Computed values

hexagonal Y3Mg3CuAuZn (P-6) by r²SCAN -> magnitude of the Zn quadrupole coupling constant 3.34 MHz, highest zero-field quadrupole resonance frequency of the Zn nuclei 1.00 MHz
B2 PdCu (Pm-3m) by r²SCAN -> lightness in the CIE L*a*b* color space 82, a* coordinate in CIELAB color space 1, b* value 3, CIELAB chroma C* 3
cubic ordered ZnSe0.875S0.125 (F-43m), Zn 2p core level, reference: zinc, in space group 194 by r²SCAN -> VBM-referenced binding energy (BE) 1021.19 eV, BE shift -0.61 eV, initial-state term of the binding energy shift ΔEB -1.76 eV, screening contribution to the core-level shift 1.15 eV
monoclinic LiAc2SbO6 (C2/m) by r²SCAN -> per-atom electron population of the occupied Sb(5p) states 1.0, normalized first moment of the occupied Sb 5p projected density of states about the VBM -4.04 eV, per-atom electron population of the occupied O(2p) states 4.9, normalized first moment of the occupied O 2p projected density of states about the VBM -1.72 eV
triclinic C13H10N2O3 (P-1) by r²SCAN+rVV10 -> energy spacing of the two uppermost valence bands 0.00 eV
trigonal AgNiScF6 (P-31c) by r²SCAN+U (remark: without LO-TO splitting) -> highest phonon wavenumber at q = 0 (without LO–TO splitting) 538 cm-1
Pd7Cd (Fm-3m), +2.4% biaxial strain in the (110) plane by PBEsol -> average volume per atom 15.4 Å3/atom
Cs2HI (P4/mbm), +0.5% biaxial strain in the (001) plane by r²SCAN (remark: without LO-TO splitting) -> highest phonon wavenumber at q = 0 (without LO–TO splitting) 605 cm-1
Zr3Ti3N (Fd-3m) by r²SCAN -> total magnetic moment per atom 0.40 Bohr magnetons per atom
monoclinic Pt3Ge2Si2 (C2/m) by r²SCAN -> calculated band gap Eg 0.00 eV
orthorhombic Ta3NbV4Al4 (Pmm2) by LDA (remark: doubtful: it includes the strain energy of another functional's geometry) -> ΔEf -0.17 eV per atom
orthorhombic TlSn2SbO8 (Cmmm), 121Sb Mössbauer spectrum by r²SCAN -> Sb isomer shift relative to InSb 8.41 mm/s, Sb quadrupole coupling constant -3.37 mm/s, principal EFG component Vzz at the Sb site 7.69 ×10²¹ V/m², EFG asymmetry (Sb) 0.08
monoclinic Ta2Mo3CrN6 (C2/m) by PBEsol+DMFT -> largest persistent d-electron local moment in the paramagnet 0.477 μB, largest unscreened (instantaneous) d-shell local moment 1.813 μB, quasiparticle mass enhancement 1/Z 1.260
Fm-3m Ir2P(100) on Fd-3m Ge(100) by r²SCAN+rVV10 -> closest atomic contact across the interface 2.45 Å, interface dipole barrier 0.70 eV
tetragonal ordered Cs0.5Na0.5Br (P4/nmm) by r²SCAN+rVV10 -> shortest Na–Br distance 2.74 Å, shortest Cs–Br distance 3.52 Å
orthorhombic MgZnLa4N4 (Cmmm) by HSE06 -> calculated band gap Eg 0.00 eV
RbLaSe2 (R-3m) by r²SCAN+rVV10 -> energy above the convex hull 0.0 meV per atom, cohesive energy per atom 4.70 eV per atom, mass density 4.72 g cm⁻³
AuSn5As4 (I4/mmm) by r²SCAN -> As 4s-band center vs. EF (occupied states) -10.80 eV, per-atom electron population of the occupied As(4p) states 3.6, As 4p-band center vs. EF (occupied states) -3.24 eV
Ge2Bi2S5 (P-3m1), +2.4% biaxial strain in the (0001) plane, other dimensions held by r²SCAN+rVV10 -> ⟨dNN⟩ 2.743 Å, shortest Ge–neighbor distance in the first coordination shell 2.752 Å, d_max from Ge to its first coordination shell 2.764 Å
orthorhombic ordered ZnS0.25Te0.75 (Amm2) by HSE06 -> mass density 5.272 g cm⁻³, ⟨dNN⟩ 2.511 Å, a-axis length 4.230 Å, b-axis length 8.454 Å, unit-cell parameter c 11.91 Å, average Zn-site bond length (4 nearest neighbors) 2.590 Å
VMn (Pm-3m) by r²SCAN -> ΔEf -0.22 eV per atom
orthorhombic ZrSiC2 (Pmm2) by PBEsol -> calculated band gap Eg 0.00 eV
cubic Cu3Ni4NbO12 (Im-3) by r²SCAN+U -> lightness in the CIE L*a*b* color space 51, a* coordinate in CIELAB color space 6, b* value -14, CIELAB chroma C* 15
cubic KAg3HfSe4 (P-43m) by PET-OMat-S (machine-learned potential) -> frequency of the lowest Γ-point optical mode (negative values denote imaginary frequencies) 36.11 cm-1